First-principles data

orthorhombic BaGa₆Mg₂ [Immm] / r²SCAN / Ba 5d projected DOS at the Fermi level (states/eV per Ba atom): 0.26 / Ga 4s projected DOS at the Fermi level (states/eV per Ga atom): 0.030 / Ga 4p projected DOS at the Fermi level (states/eV per Ga atom): 0.32
monoclinic Ge₂Ni₈Sb [C2/m] / r²SCAN / Ni 3d projected DOS at the Fermi level (states/eV per Ni atom): 0.68 / Ge 4s projected DOS at the Fermi level (states/eV per Ge atom): 0.066 / Ge 4p projected DOS at the Fermi level (states/eV per Ge atom): 0.28 / Sb 5s projected DOS at the Fermi level (states/eV per Sb atom): 0.064 / Sb 5p projected DOS at the Fermi level (states/eV per Sb atom): 0.27